Simulation summary

Within PBEsol+DMFT, HfVCN (P-6m2) is found to have a coefficient of the T-linear term in the electronic heat capacity of 1.636 mJ/(mol K²).
rhombohedral Ti3Nb3Ir2 (R32) was studied in PBEsol+DMFT, where its coefficient of the T-linear term in the electronic heat capacity equals 13.216 mJ/(mol K²).
Within DFT (r2SCAN), trigonal CoCu (P-3m1) is found to have an energy above the ground-state hull of 52 meV per atom, a cohesive energy per atom of 4.26 eV atom⁻¹, a density of states at the Fermi energy of 0.59 per eV per atom, a band-structure Sommerfeld coefficient γ_band of 2.78 mJ/(mol K²) and a density ρ of 9.16 g/cm^3.
tetragonal MnFeB2 (I4_1md) was studied in PBEsol+DMFT, where its coefficient of the T-linear term in the electronic heat capacity equals 48.40 mJ/(mol K²).
Within r2SCAN+rVV10, monoclinic GaIrS3 (P2_1/m) is found to have a phonon entropy at 50 K of 11.5 J/(mol K), a phonon entropy at 100 K of 37.0 J/(mol K), a phonon entropy at 200 K of 90.0 J/(mol K), a phonon entropy at 298 K of 131.0 J/(mol K), a phonon entropy at 600 K of 212.0 J/(mol K) and a phonon entropy at 1000 K of 274.5 J/(mol K).
orthorhombic AlNbO3 (Pca2_1) was studied in r2SCAN, quasi-harmonic to first order, at constant pressure, with the electrons' part, if any, where its r2SCAN isobaric heat capacity at room temperature equals 85.0 J/(mol K).
Within r2SCAN, quasi-harmonic to first order, at constant pressure, with the electrons' part, if any, NiS (P213) is found to have a r2SCAN isobaric heat capacity at room temperature of 46.0 J/(mol K). In experiments on NiS (β (rhombohedral), R3m), the heat capacity is 47.112 J/(mol K) (single crystal, 298.15 K).
Within DFT (r2SCAN), hexagonal Y2Ni2Te (P-6m2) is found to have an energy above the ground-state hull of 15 meV per atom, a cohesive energy per atom of 4.82 eV atom⁻¹, a density of states at the Fermi energy of 0.94 per eV per atom, a band-structure Sommerfeld coefficient γ_band of 11.05 mJ/(mol K²), a density ρ of 6.33 g/cm^3 and a SOC-corrected formation energy of -0.852 eV atom⁻¹.
Within DFT (r2SCAN), cubic Ag2Ta2O7 (Fd-3m) is found to have an energy above the ground-state hull of 72 meV per atom, a cohesive energy per atom of 5.74 eV atom⁻¹, a density of states at the Fermi energy of 0.31 per eV per atom, a band-structure Sommerfeld coefficient γ_band of 8.1 mJ/(mol K²), a density ρ of 8.15 g/cm^3 and a SOC-corrected formation energy of -1.964 eV atom⁻¹.
tetragonal TiIrCoAl (P4mm) was studied in PBEsol+DMFT, where its coefficient of the T-linear term in the electronic heat capacity equals 6.904 mJ/(mol K²).
orthorhombic Cs2Mn3Se4 (Ibam) was studied in r2SCAN+rVV10, where its Cv(50 K) equals 101.7 J/(mol K), its Cv(100 K) equals 166.5 J/(mol K), its Cv(200 K) equals 206.1 J/(mol K), its Cv(298 K) equals 216.0 J/(mol K), its Cv(600 K) equals 222.3 J/(mol K) and its Cv(1000 K) equals 224.1 J/(mol K).
TlCu3In6SiTe13 (P1) was studied in r2SCAN+rVV10, harmonic, where its first phonon band gap edge ratio from r2SCAN (upper/lower, 1 when there is no gap) equals 1.07, its zero-point energy (r2SCAN) equals 21.3 meV per atom and its S_vib(298 K, r2SCAN) equals 1094 J/(mol K).
Ni5PbAs (P4/mmm) was studied in PBEsol+DMFT, where its coefficient of the T-linear term in the electronic heat capacity equals 17.227 mJ/(mol K²).
Within DFT (r2SCAN), orthorhombic YAg7Al5 (Imm2) is found to have an energy above the ground-state hull of 0.0 meV per atom, a cohesive energy per atom of 3.45 eV atom⁻¹, a density of states at the Fermi energy of 0.31 per eV per atom, a band-structure Sommerfeld coefficient γ_band of 9.6 mJ/(mol K²) and a density ρ of 7.18 g/cm^3.
Within r2SCAN+rVV10, Ho2Se3 (Fddd) is found to have a phonon entropy at 50 K of 27.0 J/(mol K), a phonon entropy at 100 K of 77.5 J/(mol K), a phonon entropy at 200 K of 151.0 J/(mol K), a phonon entropy at 298 K of 198.0 J/(mol K), a phonon entropy at 600 K of 283.5 J/(mol K) and a phonon entropy at 1000 K of 347.0 J/(mol K).
Within DFT (r2SCAN), HfZr3C3N (R3m) is found to have an energy above the ground-state hull of 6 meV per atom, a cohesive energy per atom of 7.68 eV atom⁻¹, a density of states at the Fermi energy of 0.14 per eV per atom, a band-structure Sommerfeld coefficient γ_band of 2.72 mJ/(mol K²), a density ρ of 8.21 g/cm^3 and a SOC-corrected formation energy of -1.297 eV atom⁻¹.
Within DFT (r2SCAN), tetragonal La4Fe3In16 (P4/mmm) is found to have an energy above the ground-state hull of 55 meV per atom, a cohesive energy per atom of 3.33 eV atom⁻¹, a density of states at the Fermi energy of 0.41 per eV per atom, a band-structure Sommerfeld coefficient γ_band of 22.3 mJ/(mol K²) and a density ρ of 7.50 g/cm^3.
low-temperature tetragonal (LTT) Nd2NiO4 was studied in r2SCAN+U, where its Cv(50 K) equals 27.3 J/(mol K), its Cv(100 K) equals 69.3 J/(mol K), its Cv(200 K) equals 121.1 J/(mol K), its Cv(298 K) equals 144.9 J/(mol K), its Cv(600 K) equals 165.9 J/(mol K) and its Cv(1000 K) equals 171.5 J/(mol K).
hexagonal Lu5Sn3 (P6_3/mcm) was studied in DFT (r2SCAN), where its energy above the ground-state hull equals 0.0 meV per atom, its cohesive energy per atom equals 4.67 eV atom⁻¹, its density of states at the Fermi energy equals 0.50 per eV per atom, its band-structure Sommerfeld coefficient γ_band equals 9.52 mJ/(mol K²), its density ρ equals 9.77 g/cm^3 and its SOC-corrected formation energy equals -0.743 eV atom⁻¹.
Within DFT (r2SCAN), Ta3Pd (Cmmm) is found to have an energy above the ground-state hull of 47 meV per atom, a cohesive energy per atom of 7.15 eV atom⁻¹, a density of states at the Fermi energy of 0.92 per eV per atom, a band-structure Sommerfeld coefficient γ_band of 8.64 mJ/(mol K²), a density ρ of 15.77 g/cm^3 and a SOC-corrected formation energy of -0.156 eV atom⁻¹.
Within DFT-PBEsol, tetragonal B5N4P (I-4m2) is found to have a min. optical phonon freq. at Γ (imag. as negative) of 282.0 cm^-1, a coefficient of linear expansion at room temperature averaged over the three principal axes of 1.857 ppm/°C, a macroscopic Grüneisen parameter at room temperature of 0.693, an isobaric heat capacity Cp at room temperature of 103.8 J/(mol K) and a S at 298.15 K of 56.94 J/(mol K).
YTaN2 (Pnma) was studied in DFT (r2SCAN), where its energy above the ground-state hull equals 26 meV per atom, its cohesive energy per atom equals 7.05 eV atom⁻¹, its density of states at the Fermi energy equals 0.10 per eV per atom, its band-structure Sommerfeld coefficient γ_band equals 0.96 mJ/(mol K²), its density ρ equals 9.86 g/cm^3 and its SOC-corrected formation energy equals -1.630 eV atom⁻¹.
Within DFT (r2SCAN), monoclinic La8RuRh2Ir (P2/m) is found to have an energy above the ground-state hull of 18 meV per atom, a cohesive energy per atom of 5.19 eV atom⁻¹, a density of states at the Fermi energy of 0.77 per eV per atom, a band-structure Sommerfeld coefficient γ_band of 21.8 mJ/(mol K²), a density ρ of 6.78 g/cm^3 and a SOC-corrected formation energy of -0.532 eV atom⁻¹.
Within DFT (r2SCAN), monoclinic Mo2NiRh6 (C2/m) is found to have an energy above the ground-state hull of 77 meV per atom, a cohesive energy per atom of 5.55 eV atom⁻¹, a density of states at the Fermi energy of 0.95 per eV per atom, a band-structure Sommerfeld coefficient γ_band of 20.16 mJ/(mol K²) and a density ρ of 11.68 g/cm^3.
Within PET-OMAD-S (machine-learned potential), hexagonal RuRh (P-6m2) is found to have a min. optical phonon freq. at Γ (imag. as negative) of 188.4 cm^-1, a coefficient of linear expansion at room temperature averaged over the three principal axes of 6.526 ppm/°C, a linear thermal expansion coefficient perpendicular to the c axis at room temperature of 4.608 ppm/°C, a c-axis coefficient of thermal expansion (CTE) at room temperature of 10.36 ppm/°C, a macroscopic Grüneisen parameter at room temperature of 2.108 and an isobaric heat capacity Cp at room temperature of 46.94 J/(mol K).
Within r2SCAN+U, monoclinic MnVF4 (P2_1/c) is found to have a phonon entropy at 50 K of 9.6 J/(mol K), a phonon entropy at 100 K of 37.8 J/(mol K), a phonon entropy at 200 K of 97.2 J/(mol K), a phonon entropy at 298 K of 145.2 J/(mol K), a phonon entropy at 600 K of 241.2 J/(mol K) and a phonon entropy at 1000 K of 316.2 J/(mol K).
Ti5B2Bi (I4/mcm) was studied in DFT (r2SCAN), where its energy above the ground-state hull equals 88 meV per atom, its cohesive energy per atom equals 5.21 eV atom⁻¹, its density of states at the Fermi energy equals 0.89 per eV per atom, its band-structure Sommerfeld coefficient γ_band equals 16.88 mJ/(mol K²), its density ρ equals 6.44 g/cm^3 and its SOC-corrected formation energy equals -0.442 eV atom⁻¹.
Within PBEsol+DMFT, TiSi2-type TiGe2 ((001) in-plane biaxial strain of +1%) is found to have a coefficient of the T-linear term in the electronic heat capacity of 2.775 mJ/(mol K²).
orthorhombic Sr5Ca6 (Immm) was studied in DFT (r2SCAN), where its energy above the ground-state hull equals 93 meV per atom, its cohesive energy per atom equals 1.87 eV atom⁻¹, its density of states at the Fermi energy equals 0.86 per eV per atom, its band-structure Sommerfeld coefficient γ_band equals 22.3 mJ/(mol K²) and its density ρ equals 2.04 g/cm^3.
monoclinic CrBr2 (C2/m) was studied in r2SCAN+U+rVV10, where its Cv(50 K) equals 32.7 J/(mol K), its Cv(100 K) equals 54.6 J/(mol K), its Cv(200 K) equals 68.1 J/(mol K), its Cv(298 K) equals 71.7 J/(mol K), its Cv(600 K) equals 74.1 J/(mol K) and its Cv(1000 K) equals 74.4 J/(mol K).
Within r2SCAN+rVV10, monoclinic Ta2PdS6 (C2/m) is found to have an energy above the ground-state hull of 0.0 meV per atom, a cohesive energy per atom of 5.38 eV atom⁻¹, a density of states at the Fermi energy of 0.07 per eV per atom, a band-structure Sommerfeld coefficient γ_band of 1.53 mJ/(mol K²), a density ρ of 6.25 g/cm^3 and a SOC-corrected formation energy of -0.978 eV atom⁻¹.
rhombohedral YNiCuAl (R3m) was studied in DFT (r2SCAN), where its energy above the ground-state hull equals 30 meV per atom, its cohesive energy per atom equals 4.53 eV atom⁻¹, its density of states at the Fermi energy equals 0.56 per eV per atom, its band-structure Sommerfeld coefficient γ_band equals 5.24 mJ/(mol K²) and its density ρ equals 5.75 g/cm^3.